r2SCAN+rVV10 with HSE06 band edges predicts that AlB2(10-12) (P6/mmm) on ZnRh2O4(100) (Fd-3m), coincidence cell 2 (remark: this method failed a lab check: a barrier's change between two metals on one substrate) has an electron Schottky barrier of 1.26 eV and a hole Schottky barrier of 1.68 eV. r2SCAN+rVV10 with HSE06 band edges gives Rh(111) on top of ZnTiO3(0001) an electron Schottky barrier of 2.16 eV. r2SCAN with HSE06 band edges gives Si(100) covered by Hf3Ge2 an electron Schottky barrier of 0.23 eV and a hole Schottky barrier of 0.89 eV. r2SCAN+rVV10 with HSE06 band edges predicts that Au(100) (Fm-3m) on BaSiN2(010) (Cmce), coincidence cell 2 (remark: this method failed a lab check: a barrier's change between two metals on one substrate) has an electron Schottky barrier of 3.70 eV and a hole Schottky barrier of 0.433 eV. r2SCAN+rVV10 with HSE06 band edges gives LaRu2(111) (Fd-3m) on SrCu2O2(100) (I41/amd) (remark: this method failed a lab check: a barrier's change between two metals on one substrate) an electron Schottky barrier of 0.91 eV and a hole Schottky barrier of 2.19 eV. r2SCAN+rVV10 with HSE06 band edges gives Im-3m V(111) on P42/nmc ZrO2(101) (remark: this method failed a lab check: a barrier's change between two metals on one substrate) an electron Schottky barrier of 0.785 eV and a hole Schottky barrier of 4.91 eV. r2SCAN+rVV10 with HSE06 band edges gives Pm-3m SrMg(110) on F-43m ZnS(110) (remark: this method failed a lab check: a barrier's change between two metals on one substrate) an electron Schottky barrier of 1.36 eV and a hole Schottky barrier of 2.05 eV. r2SCAN+rVV10 with HSE06 band edges predicts that Cu(001) on top of MgO(110) has an electron Schottky barrier of 3.08 eV. r2SCAN+rVV10 with HSE06 band edges predicts that IrGe(011) (Pnma) on LiI(111) (Fm-3m), coincidence cell 2 (remark: this method failed a lab check: a barrier's change between two metals on one substrate) has an electron Schottky barrier of 3.40 eV and a hole Schottky barrier of 1.56 eV. r2SCAN+rVV10 with HSE06 band edges predicts that Pt2B(0001) (P63/mmc) on MgCN2(11-20) (R-3m) (remark: this method failed a lab check: a barrier's change between two metals on one substrate) has an electron Schottky barrier of 2.62 eV and a hole Schottky barrier of 2.40 eV. r2SCAN with HSE06 band edges predicts that 3C-SiC(100) covered by ReO3 (remark: this method failed its lab check) has an electron Schottky barrier of 0.63 eV and a hole Schottky barrier of 1.59 eV. r2SCAN with HSE06 band edges predicts that Si(100) covered by LaS (remark: this method failed its lab check) has an electron Schottky barrier of 0.32 eV and a hole Schottky barrier of 0.80 eV. r2SCAN with HSE06 band edges gives 6H-SiC(0001) covered by LaPt5 (remark: this method failed its lab check) an electron Schottky barrier of 1.47 eV and a hole Schottky barrier of 1.44 eV. r2SCAN with HSE06 band edges predicts that CdSe(000-1) covered by Ni3Ge (remark: this method failed its lab check) has an electron Schottky barrier of 0.34 eV and a hole Schottky barrier of 1.08 eV. r2SCAN+rVV10 with HSE06 band edges predicts that Ag(110) (Fm-3m) on Sb2Se3(101) (Pnma), coincidence cell 4 (remark: this method failed a lab check: a barrier's change between two metals on one substrate) has an electron Schottky barrier of 0.492 eV and a hole Schottky barrier of 0.848 eV. r2SCAN+rVV10 with HSE06 band edges predicts that monolayer MoSSe (Se side down) on As(0001) (remark: this method failed a lab check: a barrier's change between two contacts, against spectra) has an electron Schottky barrier of 0.672 eV and a hole Schottky barrier of 1.275 eV. r2SCAN+rVV10 with HSE06 band edges gives the Al(111)/monolayer SnSe2 junction (remark: the sheet didn't stay whole; this method failed a lab check: a barrier's change between two contacts, against spectra) an electron Schottky barrier of 0.56 eV and a hole Schottky barrier of 0.875 eV. r2SCAN with HSE06 band edges gives AlAs(110) covered by Y3Si5 (remark: this method failed a lab check: a barrier's change between two contacts on one III–V crystal; this method failed a lab check: a barrier's change between two nitrides or other such compounds on Si or Ge) an electron Schottky barrier of 0.68 eV and a hole Schottky barrier of 1.31 eV. r2SCAN+rVV10 with HSE06 band edges gives monolayer WSSe (S side down) on Pt3Sn(111) (remark: this method failed a lab check: a barrier's change between two contacts, against spectra) an electron Schottky barrier of 0.819 eV and a hole Schottky barrier of 1.11 eV. r2SCAN+rVV10 with HSE06 band edges predicts that Fm-3m Ag(100) on Pnma MgB4(101), fit 2 (remark: this method failed a lab check: a barrier's change between two metals on one substrate) has an electron Schottky barrier of 0.957 eV and a hole Schottky barrier of -0.283 eV. r2SCAN+rVV10 with HSE06 band edges predicts that the TaSe2/monolayer WSSe (S side down) junction (remark: this method failed a lab check: a barrier's change between two contacts, against spectra) has an electron Schottky barrier of 1.381 eV and a hole Schottky barrier of 0.549 eV. r2SCAN+rVV10 with HSE06 band edges predicts that Ca(110) (Fm-3m) on Sr3GeO(100) (Pnma) (remark: this method failed a lab check: a barrier's change between two metals on one substrate) has an electron Schottky barrier of 0.304 eV and a hole Schottky barrier of 0.353 eV. r2SCAN+rVV10 with HSE06 band edges predicts that YH2(111) (Fm-3m) on SnS2(0001) (P-3m1) (remark: this method failed a lab check: a barrier's change between two metals on one substrate) has an electron Schottky barrier of 0.499 eV and a hole Schottky barrier of 1.78 eV. r2SCAN+rVV10 with HSE06 band edges gives Fm-3m ScB12(111) on R-3c Ga2O3(0001) (remark: this method failed a lab check: a barrier's change between two metals on one substrate) an electron Schottky barrier of 1.22 eV and a hole Schottky barrier of 3.42 eV. r2SCAN+rVV10 with HSE06 band edges gives PtAl(110) (P213) on ZnS(110) (F-43m) (remark: this method failed a lab check: a barrier's change between two metals on one substrate) an electron Schottky barrier of 1.50 eV and a hole Schottky barrier of 1.90 eV. r2SCAN+rVV10 with HSE06 band edges gives the Al(111)/monolayer SnS junction (remark: this method failed a lab check: a barrier's change between two contacts, against spectra) an electron Schottky barrier of 0.838 eV and a hole Schottky barrier of 1.30 eV. HSE06 hybrid DFT gives H_i at the Au(001)/InP(001) interface (1.43×10¹⁴ per cm²) (remark: an idealized interface; the same calculation in r2SCAN failed its lab check on Si and Ge) an electron injection barrier at the contact of 0.40 eV and a SBH for holes of 0.95 eV. r2SCAN+rVV10 with HSE06 band edges gives NbN(10-10) (P-6m2) on NaTlO2(10-14) (R-3m) (remark: this method failed a lab check: a barrier's change between two metals on one substrate) an electron Schottky barrier of -0.414 eV and a hole Schottky barrier of 2.24 eV. r2SCAN+rVV10 with HSE06 band edges gives Cmc21 MoP2(010) on Fm-3m Rb2Se(111) (remark: this method failed a lab check: a barrier's change between two metals on one substrate) an electron Schottky barrier of 2.23 eV and a hole Schottky barrier of 0.40 eV. r2SCAN with HSE06 band edges gives InP(100) covered by Zr5Si3 (remark: this method failed a lab check: a barrier's change between two contacts on one III–V crystal; this method failed a lab check: a barrier's change between two nitrides or other such compounds on Si or Ge) an electron Schottky barrier of 0.33 eV and a hole Schottky barrier of 1.00 eV. r2SCAN+rVV10 with HSE06 band edges predicts that Sn(100) on top of Nb2O5(110) has an electron Schottky barrier of 1.00 eV. r2SCAN+rVV10 with HSE06 band edges gives V5Si3(110) (I4/mcm) on InGaAs2(100) (P-4m2) [zincblende (110)] (remark: this method failed a lab check: a barrier's change between two metals on one substrate) an electron Schottky barrier of -0.16 eV and a hole Schottky barrier of 0.71 eV.